DFT (r2SCAN) gives Sc3Co2Ge7 (Cmmm) an unscreened free-electron (Drude) plasma energy of 3.78 eV, a minimum Drude plasma frequency over polarization directions of 2.27 eV, a lowest plasmon energy of 17.02 eV, an absorptance averaged over the solar spectrum in the opaque limit of 41 %, a T$_{vis}$ of a 10 nm film of 18 % and a width of the energy range where the principal components of Re ε differ in sign of 0.00 eV.
DFT (r2SCAN) gives AuRh$_{2}$Mg$_{3}$ (P4/mmm, No. 123) an unscreened free-electron (Drude) plasma energy of 5.32 eV, a minimum Drude plasma frequency over polarization directions of 5.14 eV, a lowest plasmon energy of 14.72 eV, a Q$_{LSP}$ (−ε′/ε″) at 633 nm of 0.67, an absorptance averaged over the solar spectrum in the opaque limit of 32 % and a T$_{vis}$ of a 10 nm film of 28 %.
DFT (r2SCAN) gives Fe$_{4}$Ti$_{5}$Hf (P4/mmm, No. 123) an unscreened free-electron (Drude) plasma energy of 3.12 eV, a minimum Drude plasma frequency over polarization directions of 2.05 eV, a lowest plasmon energy of 10.03 eV, an absorptance averaged over the solar spectrum in the opaque limit of 43 %, a T$_{vis}$ of a 10 nm film of 14 % and a width of the energy range where the principal components of Re ε differ in sign of 0.00 eV.
DFT (r2SCAN) predicts that ScCuGe (Pnma) has an unscreened free-electron (Drude) plasma energy of 1.71 eV, a minimum Drude plasma frequency over polarization directions of 1.19 eV, a lowest plasmon energy of 16.15 eV, an absorptance averaged over the solar spectrum in the opaque limit of 48 %, a T$_{vis}$ of a 10 nm film of 23 % and a width of the energy range where the principal components of Re ε differ in sign of 0.00 eV.
DFT (r2SCAN) gives RhNi$_{2}$Mg$_{6}$ (Immm, No. 71) an unscreened free-electron (Drude) plasma energy of 4.00 eV, a minimum Drude plasma frequency over polarization directions of 3.37 eV, a lowest plasmon energy of 11.65 eV, a Q$_{LSP}$ (−ε′/ε″) at 633 nm of 0.57, an absorptance averaged over the solar spectrum in the opaque limit of 34 % and a T$_{vis}$ of a 10 nm film of 30 %.
DFT (r2SCAN) predicts that Mg3In (R-3m) has an unscreened free-electron (Drude) plasma energy of 6.05 eV, a lowest plasmon energy of 11.53 eV, a Q$_{LSP}$ (−ε′/ε″) at 633 nm of 1.3, an absorptance averaged over the solar spectrum in the opaque limit of 16 %, a T$_{vis}$ of a 10 nm film of 16 % and a width of the energy range where the principal components of Re ε differ in sign of 0.00 eV.
DFT (r2SCAN) predicts that IrFe$_{8}$ (I4/mmm, No. 139) has an unscreened free-electron (Drude) plasma energy of 5.29 eV, a minimum Drude plasma frequency over polarization directions of 5.14 eV, a lowest plasmon energy of 15.87 eV, a Q$_{LSP}$ (−ε′/ε″) at 633 nm of 0.09, an absorptance averaged over the solar spectrum in the opaque limit of 39 % and a T$_{vis}$ of a 10 nm film of 23 %.
DFT (r2SCAN) predicts that Zn$_{2}$IrMn (Fm-3m, No. 225) has an unscreened free-electron (Drude) plasma energy of 4.79 eV, a lowest plasmon energy of 14.59 eV, an absorptance averaged over the solar spectrum in the opaque limit of 40 %, a T$_{vis}$ of a 10 nm film of 21 % and an interband ε$_{2}$ averaged over 800–2500 nm of 29.
DFT (r2SCAN) predicts that La2PdAu3Zn4 (P-4m2) has an unscreened free-electron (Drude) plasma energy of 4.29 eV, a minimum Drude plasma frequency over polarization directions of 3.13 eV, a lowest plasmon energy of 11.11 eV, a Q$_{LSP}$ (−ε′/ε″) at 633 nm of 0.70, an absorptance averaged over the solar spectrum in the opaque limit of 31 % and a T$_{vis}$ of a 10 nm film of 33 %.
DFT (r2SCAN) gives AuPtLaSr (Amm2, No. 38) an unscreened free-electron (Drude) plasma energy of 4.11 eV, a minimum Drude plasma frequency over polarization directions of 3.59 eV, a lowest plasmon energy of 9.66 eV, an absorptance averaged over the solar spectrum in the opaque limit of 47 %, a T$_{vis}$ of a 10 nm film of 40 % and a width of the energy range where the principal components of Re ε differ in sign of 0.00 eV.
DFT (r2SCAN) predicts that MnCu4 (I4/m) has an unscreened free-electron (Drude) plasma energy of 7.25 eV, a lowest plasmon energy of 10.91 eV, a Q$_{LSP}$ (−ε′/ε″) at 633 nm of 0.20, an absorptance averaged over the solar spectrum in the opaque limit of 35 %, a T$_{vis}$ of a 10 nm film of 27 % and a width of the energy range where the principal components of Re ε differ in sign of 0.00 eV.
DFT (r2SCAN) gives CrMgB$_{4}$ (I-4m2, No. 119) an unscreened free-electron (Drude) plasma energy of 3.48 eV, a lowest plasmon energy of 22.51 eV, an absorptance averaged over the solar spectrum in the opaque limit of 53 %, a T$_{vis}$ of a 10 nm film of 34 % and an interband ε$_{2}$ averaged over 800–2500 nm of 20.
DFT (r2SCAN) gives Cu$_{5}$Sc$_{4}$Sr (P4/mmm, No. 123) an unscreened free-electron (Drude) plasma energy of 4.33 eV, a minimum Drude plasma frequency over polarization directions of 2.71 eV, a lowest plasmon energy of 12.27 eV, a Q$_{LSP}$ (−ε′/ε″) at 633 nm of 0.33, an absorptance averaged over the solar spectrum in the opaque limit of 40 % and a T$_{vis}$ of a 10 nm film of 50 %.
DFT (r2SCAN) gives Zn$_{2}$Ag$_{10}$La (Fmmm, No. 69) an unscreened free-electron (Drude) plasma energy of 4.62 eV, a minimum Drude plasma frequency over polarization directions of 4.06 eV, a lowest plasmon energy of 7.88 eV, a Q$_{LSP}$ (−ε′/ε″) at 633 nm of 1.3, an absorptance averaged over the solar spectrum in the opaque limit of 24 % and a T$_{vis}$ of a 10 nm film of 33 %.
DFT (r2SCAN) gives Sr2AlGe (P21/m) an unscreened free-electron (Drude) plasma energy of 2.06 eV, a minimum Drude plasma frequency over polarization directions of 1.30 eV, a lowest plasmon energy of 11.49 eV, an absorptance averaged over the solar spectrum in the opaque limit of 59 %, a T$_{vis}$ of a 10 nm film of 32 % and a width of the energy range where the principal components of Re ε differ in sign of 0.10 eV.
DFT (r2SCAN) predicts that beta-ZnNi (Pm-3m, No. 221) has an unscreened free-electron (Drude) plasma energy of 6.43 eV, a lowest plasmon energy of 14.08 eV, a Q$_{LSP}$ (−ε′/ε″) at 633 nm of 0.49, an absorptance averaged over the solar spectrum in the opaque limit of 37 %, a T$_{vis}$ of a 10 nm film of 35 % and an interband ε$_{2}$ averaged over 800–2500 nm of 19.